First-principles data

Within DFT (r2SCAN), Cu6Zn5Al (Cmmm) is found to have an electric field gradient Vzz at Al of -0.07 ×10²¹ V/m², an asymmetry parameter of the electric field gradient at Al of 0.34, a magnitude of the Al quadrupole coupling constant of 0.257 MHz and a highest Al NQR frequency of 0.075 MHz.
vanadium(II) fluoride (VF2) (#58) (temperature: 300) was studied in Boltzmann equation in PET-OMat, on a structure that the potential relaxed and DFT didn't, where its average phonon thermal conductivity at 300 K from Boltzmann transport with an ML potential equals 11.61 W m⁻¹ K⁻¹, its average lattice thermal conductivity without isotope scattering at 300 K from the Boltzmann transport equation with a machine-learned interatomic potential equals 11.61 W m⁻¹ K⁻¹, its mode-averaged relative phonon linewidth ⟨Γ/ω⟩ (MLFF + BTE, 300 K) equals 1.20 %, its MLIP-BTE fraction of phonon thermal conductivity arising from intermode tunneling at 300 K equals 5.00 %, its four-phonon scattering fraction for heat-carrying phonons at 300 K (BTE, MLIP) equals 9.0 % and its phonon mean free path at 50% cumulative lattice thermal conductivity at 300 K (BTE, machine-learning potential) equals 23.2 nm.
AlWTi2 (#225) was studied in DFT (r2SCAN), where its lattice parameter a equals 6.337 Å, its crystal density equals 8.001 g cm⁻³, its mean nearest-neighbour distance equals 2.744 Å and its shortest interatomic distance d_min equals 2.744 Å.
Within DFT (r2SCAN), In2Te (#63) is found to have a lowest Γ-point phonon frequency excluding acoustic modes (imaginary reported as negative) of 23.90 cm⁻¹.
Within DFT (r2SCAN), Al4Pt13Y6 (#229) is found to have a one-dimensional rms displacement of Y atoms at 298 K of 0.078 Å, a one-dimensional rms displacement of Pt atoms at 298 K of 0.074 Å and a one-dimensional rms displacement of Al atoms at 298 K of 0.081 Å.
AlAgSr (#14) was studied in DFT (r2SCAN), where its shortest Ag–Al bond length equals 2.60 Å and its shortest Sr–Ag bond length equals 3.15 Å.
Within DFT (r2SCAN), ScY5La6 (#71) is found to have a n(Sc 3d) per atom summed over filled states of 1.5 and a mean energy of the filled scandium 3d states measured from the Fermi level of -0.64 eV.
Within r2SCAN+U shifted to the HSE06 gap, Ti3Ac4LiO12 (#2) is found to have a computed absorption onset relative to the band gap of 0.22 eV, a direct absorption onset at α = 10 μm⁻¹ of 1.97 eV, an α_direct at λ = 589 nm of 15 per μm and an ideal solar cell efficiency for a 0.5 μm thick absorber with direct absorption only of 17.6 %.
Within Boltzmann equation in r2SCAN, ScLaTeO6 (#163) is found to have a proportion of κL due to wave-like phonon tunnelling at 300 K (Boltzmann equation, r2SCAN) of 5.25 %, a ratio of maximum to minimum directional lattice thermal conductivity at 300 K from the Boltzmann transport equation with the r2SCAN functional of 1.19, a 300 K lattice thermal conductivity (LTC) in the lowest-κ direction from r2SCAN Boltzmann transport calculations of 5.14 W m⁻¹ K⁻¹, an average phonon linewidth-to-frequency ratio at 300 K from the Boltzmann transport equation with r2SCAN of 1.39 %, a r2SCAN BTE lattice thermal conductivity at 300 K, averaged over x, y and z of 5.81 W m⁻¹ K⁻¹ and a r2SCAN orientationally averaged lattice thermal conductivity κ_lat for 20 nm grains at 300 K of 2.87 W m⁻¹ K⁻¹.
Within DFT-PBEsol, ZnAgHf4 (#123) is found to have an electron-phonon resistivity at 300 K of 45.6 micro-ohm cm.
InCuPd2 (#123) was studied in DFT (r2SCAN), where its electronic density of states near the Fermi level (within about 0.2 eV) equals 0.207 states/eV per atom and its average Fermi velocity equals 6.291 10⁵ m/s.
TiCoF6 (#148) (T/K = 600) was studied in r2SCAN+U, where its frequency at 50% cumulative lattice thermal conductivity equals 69 cm⁻¹ and its frequency at 90% cumulative lattice thermal conductivity equals 330 cm⁻¹.
Within DFT (r2SCAN), BiAlPd2 (#123) is found to have a mean Bader atomic volume of palladium of 20.8 Å³, a mean Bader atomic volume of aluminum of 6.7 Å³ and a mean Bader atomic volume of bismuth of 23.5 Å³.
beta-erbium dihydride (+2% isotropic strain within the (110) plane) was studied in DFT-PBEsol, where its crystal density equals 7.998 g cm⁻³, its mean nearest-neighbour distance equals 2.243 Å, its shortest H nearest-neighbour distance equals 2.243 Å, its d_max from H to its first coordination shell equals 2.261 Å and its lattice strain Δd/d0 of the (110) planes equals -0.867 %. When unstrained ErH2 (fluorite, Fm-3m) is measured, the density is 8.36 g/cm³.
Within DFT (r2SCAN), CuPtLa2Si4 (#38) is found to have a n(Cu 3d) per atom summed over filled states of 9.6, a mean energy of the filled copper 3d states measured from the Fermi level of -3.90 eV, a n(Si 3p) per atom summed over filled states of 2.8 and a mean energy of the filled silicon 3p states measured from the Fermi level of -3.46 eV.
Within hybrid DFT (HSE06), the (0001) surface of Ag3Zn3In (P63/m) (4.6 Å film) is found to have a WF of 4.21 eV.
Bi4RhLa2 (#115) was studied in r2SCAN+rVV10, where its small-sphere absorption in water over the 400–700 nm range equals 23 μm²/μm³ and its small-sphere absorption in water over the 700–1350 nm range equals 5.0 μm²/μm³.
Within r2SCAN shifted to the HSE06 gap with spin–orbit coupling, BiLiRb2Cl6 (#225) is found to have a refractive index extrapolated to infinite wavelength of 1.86, an optical permittivity ε_opt of 3.46, a real part of the complex refractive index at 589 nm of 1.93, an Abbe coefficient of 17, a direct absorption onset at α = 1 μm⁻¹ of 3.89 eV and a computed absorption onset relative to the band gap of 0.53 eV.
Within DFT (r2SCAN), La2Cu3Al5 (Ibam) is found to have a C44 of 67.5 GPa, a C55 of 64.4 GPa and a C66 of 58.9 GPa.
ordered In0.5Al0.5Sb (#115) (T/K = 300) was studied in r2SCAN+rVV10, where its frequency at 50% cumulative lattice thermal conductivity equals 35 cm⁻¹ and its frequency at 90% cumulative lattice thermal conductivity equals 77 cm⁻¹.
Within PET-OMat-S (machine-learned potential), the (010) face of iron diantimonide (FeSb2) (#58) (16.1 Å slab) is found to have an E_surf of 0.88 J m-2.
BiGa2Pd9 (#123) was studied in DFT (r2SCAN), where its CIE L* equals 85, its color coordinate a* equals 0.00, its b* equals 1 and its chroma C* equals 1.
Within DFT (r2SCAN), Sc2PS (#166) (spin-orbit: if heavy) is found to have a minimum over directions of the phonon-limited resistivity ρ at 300 K (r2SCAN, with SOC correction if any) of 14.05 micro-ohm cm, a maximum-to-minimum directional resistivity ratio from r2SCAN with any spin-orbit coupling correction of 1.19, a phonon-limited resistivity at 77 K from the Ziman formula (r2SCAN, including any spin-orbit correction) of 1.33 micro-ohm cm, a d ln ρe-ph/dT at T = 300 K (r2SCAN, SOC-corrected where applicable) of 0.398 % per K, an electron transport relaxation time τtr at 300 K (Drude model, r2SCAN, incl. any SOC correction) of 12.9 fs and a ħω_p (r2SCAN, incl. any SOC correction) of 5.06 eV.
Mo2TaVC4 (R-3m) was studied in MACE-MPA-0 (machine-learned potential), where its atomic volume equals 10.3 Å^3/atom.